Simulation summary

We ran r2SCAN on Ca(HSeO₃)₂·H₂O (space group P-1) and found that its rms displacement along one axis at 0 K (Ca) is 0.049 Å, its rms displacement along one axis at 0 K (H) is 0.134 Å, its rms displacement along one axis at 0 K (Se) is 0.043 Å and its rms displacement along one axis at 0 K (O) is 0.069 Å.

When AgZnGaSe3 (space group Cm) is calculated with r2SCAN+rVV10, the rms displacement along one axis at 0 K (Ag) is 0.054 Å, the rms displacement along one axis at 0 K (Zn) is 0.050 Å, the rms displacement along one axis at 0 K (Ga) is 0.045 Å and the rms displacement along one axis at 0 K (Se) is 0.044 Å.

We ran r2SCAN on Ru₄Si₃ (space group Pnma) and found that its rms displacement along one axis at 0 K (Ru) is 0.032 Å and its rms displacement along one axis at 0 K (Si) is 0.048 Å.

When ZrPbSr₂O₆ (space group P2₁/c) is calculated with r2SCAN, the rms displacement along one axis at 0 K (Sr) is 0.041 Å, the rms displacement along one axis at 0 K (Pb) is 0.027 Å, the rms displacement along one axis at 0 K (Zr) is 0.032 Å and the rms displacement along one axis at 0 K (O) is 0.061 Å.